DFT results

As2Hf2IrRh [Pm], interstitial hydrogen atom (H_i); r2SCAN with HSE06 band edges; (+/0) donor level above the valence band: 0.56 eV; (+/0) donor level below the conduction band: 0.00 eV
Zn0.375Cd0.625S0.6875Te0.3125/indium phosphide interface on InP(110); HSE06 with spin–orbit coupling (remark: this method failed a lab check: barrier for electrons); CBM of InP relative to Zn0.375Cd0.625S0.6875Te0.3125: -0.007 eV
SrZn3(11-20) slab [R-3m], 4.3 Å film; PBEsol; DOS near EF (about ±0.2 eV): 0.865 states/eV per atom
Ba2CoCu2O7Y(013) slab [Pmmm]; r2SCAN; work function: 4.39 eV
NbTaTiW [Cmm2]; r2SCAN; theoretical density: 12.2 g/cm³
ordered Sn0.5Ge0.25Si0.25 [C2], +1.2% uniaxial strain along [100]; GFN1-xTB (tight binding); strain energy Es: 0.916 meV atom⁻¹; σ_uniaxial (tensile > 0): 0.856 GPa
OSc2Sn2Y2 [I4/mmm]; r2SCAN; elastic constant C11: 151 GPa; elastic constant C12: 68.3 GPa; elastic constant C13: 55.0 GPa; elastic constant C33: 125 GPa; elastic constant C44: 39.7 GPa; elastic constant C66: 85.2 GPa
HoPdAl [P-62m]; r2SCAN (remark: 4f moments left out); net magnetic moment μ: 0.00 μB/atom
PtTi3 [Pm-3n], yttrium atom occupying a platinum lattice site (YPt), 1 in 8; r2SCAN; energy of substitution: 4.92 eV
SiAsS [P-1]; LDA (remark: doubtful: it relaxed to a cell whose proportions differ from the given one's by over 8%); Voigt–Reuss–Hill shear modulus: 17.94 GPa; modulus of elasticity (Hill average): 44.28 GPa; Poisson's ratio (Voigt–Reuss–Hill average): 0.234
AsTiZr [I4/mmm], at 10 GPa; PBEsol; lowest ω_opt(Γ) (< 0 if imaginary): 127.6 cm^-1
amorphous La0.5Y0.22Hf0.16Zr0.12O1.64; r2SCAN (remark: a learned potential made the glass); dielectric constant κ (static): 23.098